Calculated properties

crystal, symmetry, functional, result
hexagonal Hf (10-10)/brownmillerite-type Ca2Al2O5 (110), -, r2SCAN+rVV10, closest atomic contact across the interface 2.02 angstrom; interfacial dipole 2.51 eV
Ir4Sn3Pb, #44, MACE-MPA-0 (machine-learned potential), Hill-averaged shear modulus GH 53.29 GPa; isotropic Young's modulus in the Voigt–Reuss–Hill (VRH) scheme 143.6 GPa; frequency of the highest optical mode at Γ in the computed cell 166.6 cm-1; mixing enthalpy with respect to P63/mmc IrSn and P63/mmc IrPb 1.366 meV/atom; Hill-averaged Poisson ratio 0.347; vL (polycrystal) 4.096 km/s